Computed values

Nb4TiC3 [P63/mmc], at 4 GPa | PBEsol+DMFT | Sommerfeld coefficient γ 17.688 mJ/(mol K²)
monoclinic V10Mo(100) surface [#12], 5.3 Å film | PBEsol+DMFT | Sommerfeld coefficient γ 55.75 mJ/(mol K²)
tetragonal NiCo3Al2 [#123] | PBEsol+DMFT | Sommerfeld coefficient γ 44.286 mJ/(mol K²)
Sc6MnAs2 [P-62m] | PBEsol+DMFT | Sommerfeld coefficient γ 11.709 mJ/(mol K²)
rhombohedral HfZrVS6 [#146], sheet, 1 layer | PBEsol+DMFT | Sommerfeld coefficient γ 84.933 mJ/(mol K²)
rhombohedral Pd3S2 [#155] | PBEsol+DMFT | Sommerfeld coefficient γ 4.770 mJ/(mol K²)
ZrMoSe3Te [P3m1], +4.5% shear strain between [1-100] and [0001] | PBEsol+DMFT | Sommerfeld coefficient γ 5.070 mJ/(mol K²)
orthorhombic Cr4Cu2CN [#25], +1.5% uniaxial strain along [001], other dimensions held | PBEsol+DMFT (remark: doubtful: differences from other cells or methods may come from unequal k-meshes, smearings or other settings) | Sommerfeld coefficient γ 27.560 mJ/(mol K²)
PdTlSe [C2/m] | PBEsol+DMFT | Sommerfeld coefficient γ 0.579 mJ/(mol K²)
tetragonal ZrFeC2 [#129] | PBEsol+DMFT | Sommerfeld coefficient γ 4.672 mJ/(mol K²)
tetragonal Ni2AgSi [#123] | PBEsol+DMFT | Sommerfeld coefficient γ 4.156 mJ/(mol K²)
orthorhombic Hf4Mn [#72], -0.5% biaxial strain in the (001) plane | PBEsol+DMFT | Sommerfeld coefficient γ 19.180 mJ/(mol K²)